Within r2SCAN with spin–orbit coupling, electron transport in PbS in Pm-3m (remark: The undoped crystal's own electrons and holes change the coefficient by 10 μV/K or more up to 10²¹ per cm³ at 300 K, up to 10²¹ at 600 K and up to 10²¹ at 900 K, and the second set's often at heavier doping and lower temperature too. Those values, of which some even have their sign reversed, hang on the overlap, and on giving electrons and holes the same relaxation time. r2SCAN can close a real gap. HSE06 gives these bands no gap) is found to have a thermoelectric power (TEP) at 600 K with doping of 1e+18 per cubic centimetre of 70 μV/K, a thermoelectric power (TEP) at 600 K with doping of 1e+19 per cubic centimetre of 70 μV/K, a thermoelectric power (TEP) at 600 K with doping of 1e+20 per cubic centimetre of 68 μV/K and a thermoelectric power (TEP) at 600 K with doping of 1e+21 per cubic centimetre of 24 μV/K. Sr6Co(CN2)2N3 in P21212 was studied in r2SCAN, where its nearest-neighbour C–N distance equals 1.23 Å, its nearest-neighbour Co–N distance equals 1.81 Å and its nearest-neighbour Sr–N distance equals 2.51 Å. Within PET-OMat-S (machine-learned potential), Cu2SiTe3 in Cm is found to have a mean atomic volume of 26.6 Å^3/atom. Within r2SCAN+rVV10, Pb3In2Br8 in C2/m is found to have a ΔE(VB1–VB2) of 0.38 eV.